DFT results

orthorhombic Ba$_{4}$La$_{4}$Cu$_{4}$O$_{9}$(BO$_{3}$)$_{3}$ in Pmm2, #25 by r²SCAN+U -> current spin polarization 23 %
orthorhombic SrEr$_{2}$S$_{4}$ in Pnma, #62, at T = 300 K by r²SCAN -> frequency ω at which the normalized cumulative κ$_{L}$ of 100 nm grains reaches 50% 54 cm⁻¹, frequency ω at which the normalized cumulative κ$_{L}$ of 100 nm grains reaches 90% 118 cm⁻¹
tetragonal MgGeN$_{2}$ in I-42d, #122, nitrogen interstitial (N$_{i}$) by r²SCAN with HSE06 band edges (remark: further charges may be stable) -> number of unpaired electrons per defect of charge +2 1, number of unpaired electrons per defect of charge +1 2, number of unpaired electrons per defect of charge 0 1, number of unpaired electrons per defect of charge -1 0.00
rhombohedral CaPdAgZn in R3m, #160, (11-20) face, thickness t = 4.4 Å by GGA-PBEsol -> DOS near E$_{F}$ (about ±0.2 eV) 0.383 states/eV per atom